Computed values

We ran PET-OMAD-S (machine-learned potential) on Y2ZnGeN4 (#82) and found that its unit-cell volume is 229.1 Å³ and its number of atoms in the cell is 16.
We ran DFT-HSE06 on MgY2Rh2 (#71) and found that its unit-cell volume (10 atoms) is 207.1 Å³.
We ran RPBE+D3 on rock salt lithium bromide (#225) and found that its unit cell volume is 166.6 Å³, its number of formula units Z is 4 and its volume per atom is 20.83 Å³.
We ran DFT-r2SCAN on Ga6PAs2Sb3 (#1) and found that its conventional cell volume is 303.5 Å³ and its number of formula units Z is 1.